1. Sc3CuSi2 (Pnma): r²SCAN field gradient Vzz (Cu) 3.57 ×10²¹ V/m², field gradient's asymmetry (Cu) 0.24, quadrupole coupling size (Cu) 19.0 MHz, highest NQR line (Cu) 9.60 MHz
2. TlSrO2Br (P21/m): r2SCAN+rVV10 field gradient Vzz (Br) 12.1 ×10²¹ V/m², field gradient's asymmetry (Br) 0.08, quadrupole coupling size (Br) 90.3 MHz, highest NQR line (Br) 45.2 MHz
3. KBrF6 (R-3m): r²SCAN field gradient Vzz (K) 0.48 ×10²¹ V/m², field gradient's asymmetry (K) 0.00, quadrupole coupling size (K) 0.704 MHz, highest NQR line (K) 0.352 MHz, field gradient Vzz (Br) 1.44 ×10²¹ V/m², field gradient's asymmetry (Br) 0.00
4. SrY4Al5 (P4/mmm): r²SCAN field gradient Vzz (Sr) -3.03 ×10²¹ V/m², field gradient's asymmetry (Sr) 0.00, quadrupole coupling size (Sr) 22.4 MHz, highest NQR line (Sr) 3.73 MHz
5. CaTiSeO6 (P-31c): r²SCAN field gradient Vzz (Ca) -1.37 ×10²¹ V/m², field gradient's asymmetry (Ca) 0.00, quadrupole coupling size (Ca) 1.35 MHz, highest NQR line (Ca) 0.290 MHz, field gradient Vzz (Ti) 3.25 ×10²¹ V/m², field gradient's asymmetry (Ti) 0.00
6. CrMn2Ir (P4/mmm): r²SCAN field gradient Vzz (Cr) 1.94 ×10²¹ V/m², field gradient's asymmetry (Cr) 0.00, quadrupole coupling size (Cr) 7.04 MHz, highest NQR line (Cr) 3.52 MHz, field gradient Vzz (Mn) 3.95 ×10²¹ V/m², field gradient's asymmetry (Mn) 0.55
7. Lu(IO3)3 (P21/c): r²SCAN field gradient Vzz (Lu) -12.2 ×10²¹ V/m², field gradient's asymmetry (Lu) 0.99, quadrupole coupling size (Lu) 1034 MHz, highest NQR line (Lu) 198 MHz
8. NaCu3MnS4 (P-43m): r²SCAN field gradient Vzz (Na) 0.00 ×10²¹ V/m², field gradient Vzz (Cu) -1.27 ×10²¹ V/m², field gradient's asymmetry (Cu) 0.00, quadrupole coupling size (Cu) 6.75 MHz, highest NQR line (Cu) 3.37 MHz, field gradient Vzz (Mn) 0.00 ×10²¹ V/m²
9. Ca3GaAlGe2 (Imm2): r²SCAN field gradient Vzz (Ga) -3.71 ×10²¹ V/m², field gradient's asymmetry (Ga) 0.12, quadrupole coupling size (Ga) 15.3 MHz, highest NQR line (Ga) 7.68 MHz, field gradient Vzz (Al) -1.21 ×10²¹ V/m², field gradient's asymmetry (Al) 0.88
10. FeNi5 (C2/m): r²SCAN field gradient Vzz (Fe) -2.90 ×10²¹ V/m², field gradient's asymmetry (Fe) 0.38
11. SrZn2In2 (I4/mmm): r²SCAN field gradient Vzz (Sr) 1.96 ×10²¹ V/m², field gradient's asymmetry (Sr) 0.00, quadrupole coupling size (Sr) 14.4 MHz, highest NQR line (Sr) 2.40 MHz, field gradient Vzz (Zn) -2.14 ×10²¹ V/m², field gradient's asymmetry (Zn) 0.00
12. Na4LiPa3S8 (R-3m): r²SCAN field gradient Vzz (Li) 0.01 ×10²¹ V/m²
13. Tl2Sb2OF10 (P2/c): r²SCAN field gradient Vzz (Tl) -3.54 ×10²¹ V/m², field gradient's asymmetry (Tl) 0.94, field gradient Vzz (Sb) -6.70 ×10²¹ V/m², field gradient's asymmetry (Sb) 0.36, quadrupole coupling size (Sb) 87.9 MHz, highest NQR line (Sb) 25.7 MHz
14. La2MnAlO6 (P4/mmm): r2SCAN+U field gradient Vzz (La) 0.34 ×10²¹ V/m², field gradient's asymmetry (La) 0.00, quadrupole coupling size (La) 1.70 MHz, highest NQR line (La) 0.364 MHz, field gradient Vzz (Al) -1.27 ×10²¹ V/m², field gradient's asymmetry (Al) 0.00
15. Ti4NiZn3 (P4/mmm): r²SCAN field gradient Vzz (Ni) 0.02 ×10²¹ V/m²
16. Ta2Mn3Al (P63/mmc): r²SCAN field gradient Vzz (Ta) 7.28 ×10²¹ V/m², field gradient's asymmetry (Ta) 0.16, quadrupole coupling size (Ta) 558 MHz, highest NQR line (Ta) 119 MHz, field gradient Vzz (Mn) -2.91 ×10²¹ V/m², field gradient's asymmetry (Mn) 0.08
17. Fe14RuIr (Cmmm): r²SCAN field gradient Vzz (Ru) 3.37 ×10²¹ V/m², field gradient's asymmetry (Ru) 0.30, quadrupole coupling size (Ru) 37.5 MHz, highest NQR line (Ru) 11.0 MHz
18. K3Sb2 (C2/c): r2SCAN+rVV10 field gradient Vzz (Sb) 27.3 ×10²¹ V/m², field gradient's asymmetry (Sb) 0.22, quadrupole coupling size (Sb) 358 MHz, highest NQR line (Sb) 106 MHz
19. BaAuGa3 (Cmcm): r²SCAN field gradient Vzz (Ba) 3.69 ×10²¹ V/m², field gradient's asymmetry (Ba) 0.08, quadrupole coupling size (Ba) 21.0 MHz, highest NQR line (Ba) 10.5 MHz
20. ordered V3Sn0.5Ge0.5 (Pm-3): r²SCAN field gradient Vzz (Ge) -0.34 ×10²¹ V/m², field gradient's asymmetry (Ge) 0.35, quadrupole coupling size (Ge) 1.59 MHz, highest NQR line (Ge) 0.262 MHz
21. Y3CuGa2 (Pnma): r²SCAN field gradient Vzz (Cu) 7.10 ×10²¹ V/m², field gradient's asymmetry (Cu) 0.17, quadrupole coupling size (Cu) 37.8 MHz, highest NQR line (Cu) 19.0 MHz
22. CrP (Pnma): r²SCAN field gradient Vzz (Cr) -2.06 ×10²¹ V/m², field gradient's asymmetry (Cr) 0.53, quadrupole coupling size (Cr) 7.45 MHz, highest NQR line (Cr) 3.90 MHz, field gradient Vzz (P) -2.38 ×10²¹ V/m², field gradient's asymmetry (P) 0.46
23. ordered Cs1.5Rb0.5TlH3 (P-3m1): r2SCAN+rVV10 field gradient Vzz (H) 0.39 ×10²¹ V/m², field gradient's asymmetry (H) 0.07, quadrupole coupling size (H) 0.027 MHz, highest NQR line (H) 0.021 MHz
24. SrLaZn10 (Pmmm): r²SCAN field gradient Vzz (Sr) 1.30 ×10²¹ V/m², field gradient's asymmetry (Sr) 0.43, quadrupole coupling size (Sr) 9.56 MHz, highest NQR line (Sr) 1.57 MHz, field gradient Vzz (La) 1.19 ×10²¹ V/m², field gradient's asymmetry (La) 0.51
25. Hg2SnBr2 (R-3m): r2SCAN+rVV10 field gradient Vzz (Sn) 1.81 ×10²¹ V/m², field gradient's asymmetry (Sn) 0.00, field gradient Vzz (Br) 2.94 ×10²¹ V/m², field gradient's asymmetry (Br) 0.00, quadrupole coupling size (Br) 21.9 MHz, highest NQR line (Br) 11.0 MHz
26. RhSbS (P213): r²SCAN field gradient Vzz (Rh) -2.85 ×10²¹ V/m², field gradient's asymmetry (Rh) 0.00, field gradient Vzz (Sb) 39.4 ×10²¹ V/m², field gradient's asymmetry (Sb) 0.00, quadrupole coupling size (Sb) 517 MHz, highest NQR line (Sb) 155 MHz
27. Ba4Pd3Ge (Pmm2): r²SCAN field gradient Vzz (Ge) -5.06 ×10²¹ V/m², field gradient's asymmetry (Ge) 0.56, quadrupole coupling size (Ge) 24.0 MHz, highest NQR line (Ge) 3.89 MHz
28. Ba2Pt6InGe (C2/m): r²SCAN field gradient Vzz (Ba) 2.51 ×10²¹ V/m², field gradient's asymmetry (Ba) 0.43, quadrupole coupling size (Ba) 14.3 MHz, highest NQR line (Ba) 7.37 MHz, field gradient Vzz (In) -22.1 ×10²¹ V/m², field gradient's asymmetry (In) 0.16
29. MnPo2O6 (P21/c): r2SCAN+U field gradient Vzz (Mn) 1.65 ×10²¹ V/m², field gradient's asymmetry (Mn) 0.29, quadrupole coupling size (Mn) 13.1 MHz, highest NQR line (Mn) 3.88 MHz, field gradient Vzz (Po) -61.0 ×10²¹ V/m², field gradient's asymmetry (Po) 0.40
30. YPt2GaGe (P4/nmm): r²SCAN field gradient Vzz (Y) 4.10 ×10²¹ V/m², field gradient's asymmetry (Y) 0.00, field gradient Vzz (Ga) -4.36 ×10²¹ V/m², field gradient's asymmetry (Ga) 0.00, quadrupole coupling size (Ga) 18.0 MHz, highest NQR line (Ga) 9.01 MHz
31. CsCrI3 (Pbcn): r2SCAN+U+rVV10 field gradient Vzz (Cs) 3.19 ×10²¹ V/m², field gradient's asymmetry (Cs) 0.11, quadrupole coupling size (Cs) 0.265 MHz, highest NQR line (Cs) 0.057 MHz, field gradient Vzz (Cr) -6.65 ×10²¹ V/m², field gradient's asymmetry (Cr) 0.39
32. Pd2TiTe6 (C2/m): r2SCAN+rVV10 field gradient Vzz (Pd) -1.92 ×10²¹ V/m², field gradient's asymmetry (Pd) 0.30, quadrupole coupling size (Pd) 30.7 MHz, highest NQR line (Pd) 9.04 MHz, field gradient Vzz (Ti) -1.57 ×10²¹ V/m², field gradient's asymmetry (Ti) 0.58